r2SCAN with HSE06 band edges gives antisite Si on the Be sublattice (Si_Be) in tetragonal ZnBeSi2P4 in I-4, No. 82 (remark: further charges may be stable) a photoluminescence linewidth at room temperature for recombination of a valence-band hole with the defect in charge state +1 of 0.29 eV.
DFT-r2SCAN predicts that rhombohedral RbCe2P3O12 in R-3c, No. 167 has a P–O nearest-neighbor distance of 1.54 Å, a Ce–O nearest-neighbor distance of 2.23 Å and a Rb–O nearest-neighbor distance of 3.00 Å.
r2SCAN+rVV10 gives amorphous Ti14.4Ge10.3Nb7.4O67.9 (remark: a learned potential made the glass) a mass density (ρ) of 4.150 g/cm3, a modulus of elasticity in tension of 86.086 GPa, a mean cationic coordination number ⟨CN⟩ of 5.078, a bond length (mean) of 1.887 Å and an energy of formation of -2.677 eV atom⁻¹.
r2SCAN+rVV10 gives PtF5 in C2/c a C44 of 10.9 GPa, a C55 of 26.5 GPa, a C66 of 12.4 GPa, a C15 of -5.6 GPa, a C25 of -1.4 GPa and a C35 of -28.4 GPa.
DFT-r2SCAN gives rhombohedral La-Pt-Zn-Al compound LaPt4ZnAl2 in R-3m, No. 166 a plasma energy of 4.91 eV, a √⟨v_F²⟩ of 6.70 ×10⁵ m/s, a ρλ of 14.9 ×10⁻¹⁶ Ω m², a minimum plasma frequency of 3.33 eV, a Drude plasma energy (maximum over directions) of 5.54 eV and a best-axis ρλ of 12.0 ×10⁻¹⁶ Ω m².
DFT-r2SCAN predicts that cubic Fe2Mo3SiC in Fd-3m, No. 227 has a calculated density of 8.49 g/cm3, a formation energy ΔEcp relative to the most competing phases of -54 meV atom⁻¹, a cohesive energy of the solid of 5.77 eV atom⁻¹ and a DOS at EF of 0.32 per eV per atom.
DFT-r2SCAN gives a neutral Mn-site vacancy (V_Mn) in tetragonal MnPt5As (manganese platinum arsenide) in P4/mmm, No. 123 (Mn-rich limit) a formation enthalpy of 3.13 eV.
Boltzmann equation in r2SCAN, with Ag's mass set to 6.9 predicts that AgAlTe2 in I-42d (temperature: 300, grain: 20, mass of: Ag, mass: 6.9) has a share of κ_lat due to interband phonon tunnelling at room temperature (r2SCAN, Boltzmann equation, mass substitution on one element) of 2.46 %, a four-phonon contribution to the total scattering rate of heat-carrying phonons at room temperature with one element's mass modified (BTE, r2SCAN) of 19.1 %, a phonon mean free path at 50% cumulative lattice thermal conductivity at room temperature (BTE, r2SCAN, one element's mass changed) of 57.4 nm, a lattice thermal conductivity along the a axis at room temperature from the Boltzmann transport equation in r2SCAN with the atomic mass of one element changed of 4.30 W/m·K, a b-axis lattice thermal conductivity at room temperature (BTE, r2SCAN) with the atomic mass of one element changed of 4.30 W/m·K and a κL along c at room temperature (r2SCAN BTE, mass of one atomic species changed) of 4.00 W/m·K.
DFT-r2SCAN gives MgNi3Si2 in P63/mmc a hyperbolic window width of 0.00 eV and an average imaginary part of the interband relative permittivity (800–2500 nm) of 24.
DFT-HSE06 predicts that Ba5Nb2O9(O2) in C2/c has a calculated E_gap of 4.24 eV.
the RPA on formation and cohesion (on r2SCAN's orbitals) gives rhombohedral Sc2CuS (scandium copper sulfide) in R-3m, No. 166 an E_f (RPA) of -1.03 eV atom⁻¹ and a cohesive energy E_coh from ACFDT-RPA of 4.50 eV atom⁻¹.
DFT-HSE06 predicts that a Zr-for-Al substitution adjacent to an O-for-N substitution (Zr_Al–O_N) in wurtzite aluminum nitride in P63mc, No. 186 has a (2+/+) charge transition level above the VBM of 3.61 eV, a (2+/+) charge transition level below the CBM of 1.99 eV, a (+/0) charge transition level above the VBM of 4.44 eV, a (+/0) charge transition level below the CBM of 1.16 eV, a (0/−) charge transition level above the VBM of 4.71 eV and a (0/−) charge transition level below the CBM of 0.89 eV.
DFT-HSE06 predicts that hexagonal ordered Mg2PtIn0.5Al0.5 in P-6m2, No. 187 has a calculated E_gap of 0.00 eV.
r2SCAN+rVV10 gives trigonal BaCd2BiSb (barium cadmium bismuth antimonide) in P3m1, No. 156 a N(EF) with SOC of 0.03 per eV per atom.
r2SCAN+rVV10 gives monoclinic C13H10NO2P in C2, No. 5 a cell volume per atom of 10.4 Å^3/atom.
DFT-r2SCAN predicts that Ca3LaPt2 in Pmc21 has a real dielectric function ε1(633 nm) of -8.1 and an Im(ε) at 633 nm of 13.
DFT-r2SCAN gives tetragonal AgCe2O2Se2 in P-4m2, No. 115 a logarithmic volume derivative of the magnetic moment of 0.61 and a modulus of hydrostatic compression of 77.4 GPa.
HSE06+BSE gives rhombohedral GaLaB2O6 in R-3, No. 148 (remark: doubtful) a ground-state direct-exciton binding energy of 1.303 eV, an E_opt (first bright exciton) of 6.175 eV and an index of refraction at 589 nm (excitons included) of 1.868.
DFT-PBEsol gives tetragonal PtNiSi (platinum nickel silicide) in P4/nmm, No. 129 a cell volume per atom of 12.5 Å^3/atom.
DD-RSH-CAM predicts that Cd2Zn3S2Te3 in R3m (+1.6% biaxial strain in the (0001) plane) has a calculated direct gap Eg,dir of 1.317 eV.
r2SCAN+rVV10 predicts that triclinic SeF in P1, No. 1 has a ΔE(VB1–VB2) of 0.42 eV.
DFT-r2SCAN gives orthorhombic RbP4N7 in Pnma, No. 62 a mean onsite force constant of the rubidium atoms of 50 N/m, a mean onsite force constant of the phosphorus atoms of 787 N/m and a mean onsite force constant of the nitrogen atoms of 475 N/m.
r2SCAN+rVV10 predicts that trigonal zirconium phosphite in P-3, No. 147 has an exfoliation energy per unit area of 16.8 meV/Å², an energy per atom required to isolate a layer from the bulk of 39 meV atom⁻¹, a depth of the monolayer valence band maximum below the vacuum level of 7.28 eV, a monolayer electron affinity χ of 1.75 eV and a layer height h from lowest to highest nucleus of 6.07 Å.
DFT-r2SCAN predicts that tetragonal Nb-Mo-Pt compound Nb6MoPt in I4/mmm, No. 139 has a hyperbolic window width of 0.00 eV and an average imaginary part of the interband relative permittivity (800–2500 nm) of 64.